{"compound": "TaW3", "space_group": "Cmcm, No. 63", "method": "BEEF-vdW", "volume of the unit cell (16 atoms) [Å³]": 266.0}
{"compound": "In5P2As3", "space_group": "R3m, No. 160", "method": "PET-MAD-S 1.6 (machine-learned potential)", "unit cell volume (hexagonal axes) [Å³]": 819.4, "number of formula units Z": 3, "volume per atom [Å³]": 27.31}